Calculated properties

## ScMg2In5 in I4/mmm
r2SCAN results
hull distance: 68 meV per atom
atomisation energy per atom: 2.63 eV per atom
Fermi-level density of states: 0.44 per eV per atom
bare Sommerfeld coefficient: 8.24 mJ/(mol K²)
density: 5.95 g cm⁻³

## Mo-Rh compound MoRh in P4/mmm
r2SCAN results
hull distance: 9 meV per atom
atomisation energy per atom: 5.72 eV per atom
Fermi-level density of states: 0.49 per eV per atom
bare Sommerfeld coefficient: 2.32 mJ/(mol K²)
density: 11.4 g cm⁻³

## Mg-Pd-Au compound Mg6Pd2Au in P-3m1
r2SCAN results
hull distance: 57 meV per atom
atomisation energy per atom: 2.90 eV per atom
Fermi-level density of states: 0.33 per eV per atom
bare Sommerfeld coefficient: 6.93 mJ/(mol K²)
density: 5.69 g cm⁻³
DFT+SOC formation energy: -0.473 eV per atom

## TiIr2Ga2 in Pmmn
r2SCAN results
hull distance: 72 meV per atom
atomisation energy per atom: 5.61 eV per atom
Fermi-level density of states: 0.42 per eV per atom
bare Sommerfeld coefficient: 5.00 mJ/(mol K²)
density: 11.85 g cm⁻³
DFT+SOC formation energy: -0.674 eV per atom

## V-Ga-Al compound V6GaAl in Amm2
r2SCAN results
hull distance: 56 meV per atom
atomisation energy per atom: 4.53 eV per atom
Fermi-level density of states: 0.48 per eV per atom
bare Sommerfeld coefficient: 9.04 mJ/(mol K²)
density: 6.10 g cm⁻³

## Rh-Pd-Pt-Sn compound RhPdPtSn in Pmmm
r2SCAN results
hull distance: 39 meV per atom
atomisation energy per atom: 4.99 eV per atom
Fermi-level density of states: 0.96 per eV per atom
bare Sommerfeld coefficient: 9.08 mJ/(mol K²)
density: 13.77 g cm⁻³
DFT+SOC formation energy: -0.359 eV per atom

## BaFe2Se4 in I4/m
PBEsol+DMFT results
remark: not the ground state
γel: 25.235 mJ/(mol K²)

## cadmium zinc telluride (CdZnTe2) in P3m1
r2SCAN+rVV10 results
heat capacity Cv at 50 K: 48.0 J/(mol K)
heat capacity Cv at 100 K: 78.4 J/(mol K)
heat capacity Cv at 200 K: 93.6 J/(mol K)
heat capacity Cv at 298 K: 96.8 J/(mol K)
heat capacity Cv at 600 K: 99.2 J/(mol K)
heat capacity Cv at 1000 K: 99.6 J/(mol K)

## Sc-Ni-Sn compound Sc2Ni2Sn3 in Cmcm
r2SCAN results
hull distance: 84 meV per atom
atomisation energy per atom: 4.35 eV per atom
Fermi-level density of states: 0.51 per eV per atom
bare Sommerfeld coefficient: 8.33 mJ/(mol K²)
density: 6.88 g cm⁻³
DFT+SOC formation energy: -0.470 eV per atom

## Mg-Cu-Zn compound Mg2CuZn2 in Cmc21
r2SCAN results
hull distance: 74 meV per atom
atomisation energy per atom: 2.16 eV per atom
Fermi-level density of states: 0.23 per eV per atom
bare Sommerfeld coefficient: 2.70 mJ/(mol K²)
density: 4.95 g cm⁻³

## CuAsS2 in Pnma
r2SCAN+rVV10 results
heat capacity Cv at 50 K: 27.6 J/(mol K)
heat capacity Cv at 100 K: 56.4 J/(mol K)
heat capacity Cv at 200 K: 82.8 J/(mol K)
heat capacity Cv at 298 K: 91.2 J/(mol K)
heat capacity Cv at 600 K: 97.6 J/(mol K)
heat capacity Cv at 1000 K: 98.8 J/(mol K)

## Li2CuSb in F-43m
PBEsol results
lowest zone-centre optic mode frequency (negative when imaginary): 130.9 cm^-1
average linear thermal expansion coefficient at 300 K: 23.53 ppm/°C
overall Grueneisen parameter (T = 300 K): 1.709
Cp(300 K): 93.00 J/(mol K)
S_298.15: 120.40 J/(mol K)

## lanthanum nickel copper oxide (La2NiCuO6) in R-3, (11-20) facet, 5.4 Å film
PBEsol+DMFT results
γel: 40.99 mJ/(mol K²)

## scandium hafnium arsenide (Sc4HfAs5) in Immm
r2SCAN results
hull distance: 3 meV per atom
atomisation energy per atom: 5.20 eV per atom
Fermi-level density of states: 0.20 per eV per atom
bare Sommerfeld coefficient: 4.6 mJ/(mol K²)
density: 6.01 g cm⁻³
DFT+SOC formation energy: -1.521 eV per atom

## Hf-Fe-Rh compound Hf3FeRh2 in P4/mmm, -1.2% biaxial strain in the (001) plane
PBEsol+DMFT results
γel: 19.950 mJ/(mol K²)

## silver titanium gallium oxide (Ag2TiGaO4) in C2/m
PBEsol+DMFT results
γel: 10.752 mJ/(mol K²)

## silver platinum oxide (AgPtO3) in Fd-3m
r2SCAN results
hull distance: 36 meV per atom
atomisation energy per atom: 3.84 eV per atom
Fermi-level density of states: 0.54 per eV per atom
bare Sommerfeld coefficient: 6.40 mJ/(mol K²)
density: 9.22 g cm⁻³
DFT+SOC formation energy: -0.445 eV per atom

## ZrVAg in P4/nmm, at 2.5 GPa
PBEsol+DMFT results
γel: 6.597 mJ/(mol K²)

## ruthenium iron silicide (RuFeSi) in Cmcm, (100) facet, 3.8 Å film
PBEsol+DMFT results
γel: 28.647 mJ/(mol K²)

## yttrium nickel telluride (Y4NiTe3) in Cmmm
r2SCAN+rVV10 results
hull distance: 69 meV per atom
atomisation energy per atom: 4.97 eV per atom
Fermi-level density of states: 0.47 per eV per atom
bare Sommerfeld coefficient: 8.88 mJ/(mol K²)
density: 5.98 g cm⁻³
DFT+SOC formation energy: -1.241 eV per atom

## V-W-Mo compound V2WMo in F-43m
r2SCAN results
hull distance: 18 meV per atom
atomisation energy per atom: 5.83 eV per atom
Fermi-level density of states: 0.89 per eV per atom
bare Sommerfeld coefficient: 8.40 mJ/(mol K²)
density: 10.95 g cm⁻³
DFT+SOC formation energy: -0.086 eV per atom

## Rh-Ir-Ga compound Rh3IrGa4 in P4/mmm
r2SCAN results
hull distance: 0.0 meV per atom
atomisation energy per atom: 5.01 eV per atom
Fermi-level density of states: 0.37 per eV per atom
bare Sommerfeld coefficient: 7.04 mJ/(mol K²)
density: 11.89 g cm⁻³
DFT+SOC formation energy: -0.648 eV per atom

## Y-Pt-Ga compound YPt5Ga2 in Immm
r2SCAN results
hull distance: 84 meV per atom
atomisation energy per atom: 5.60 eV per atom
Fermi-level density of states: 0.38 per eV per atom
bare Sommerfeld coefficient: 7.12 mJ/(mol K²)
density: 14.61 g cm⁻³
DFT+SOC formation energy: -0.789 eV per atom

## Cs2TlAgCl6 in Fm-3m
r2SCAN+rVV10 results
hull distance: 0.0 meV per atom
atomisation energy per atom: 3.05 eV per atom
Fermi-level density of states: 0.03 per eV per atom
bare Sommerfeld coefficient: 0.7 mJ/(mol K²)
density: 4.52 g cm⁻³
DFT+SOC formation energy: -1.545 eV per atom

## HfTi2N in Cmmm
r2SCAN results
50 K vibrational entropy: 6.0 J/(mol K)
100 K vibrational entropy: 23.2 J/(mol K)
200 K vibrational entropy: 60.8 J/(mol K)
298 K vibrational entropy: 90.8 J/(mol K)
600 K vibrational entropy: 153.6 J/(mol K)
1000 K vibrational entropy: 202.8 J/(mol K)

## Hf-Ru-Pd-Ga compound HfRuPdGa in I-4m2
PBEsol+DMFT results
γel: 2.640 mJ/(mol K²)

## ThIrAl in P-62m
r2SCAN results
hull distance: 0.0 meV per atom
atomisation energy per atom: 6.58 eV per atom
Fermi-level density of states: 0.52 per eV per atom
bare Sommerfeld coefficient: 3.66 mJ/(mol K²)
density: 12.1 g cm⁻³
DFT+SOC formation energy: -1.034 eV per atom

## AlB3C3 in R-3c
r2SCAN, harmonic, at constant volume results
r²SCAN-calculated harmonic lattice heat capacity Cv at 298 K: 82.6 J/(mol K)

## A15 PtMo3 in Pm-3n
PBEsol+DMFT results
γel: 11.752 mJ/(mol K²)

## WNi3Zn2 in P4/mmm
PBEsol+DMFT results
γel: 8.196 mJ/(mol K²)

## AlCuSTe in I212121
PET-OMAD-S (machine-learned potential) results
lowest zone-centre optic mode frequency (negative when imaginary): 46.72 cm^-1
average linear thermal expansion coefficient at 300 K: 7.229 ppm/°C
overall Grueneisen parameter (T = 300 K): 0.861
Cp(300 K): 91.44 J/(mol K)
S_298.15: 132.32 J/(mol K)

## Ba-Mg-In compound BaMg4In2 in P42/mnm
r2SCAN results
hull distance: 37 meV per atom
atomisation energy per atom: 2.22 eV per atom
Fermi-level density of states: 0.61 per eV per atom
bare Sommerfeld coefficient: 10.01 mJ/(mol K²)
density: 3.99 g cm⁻³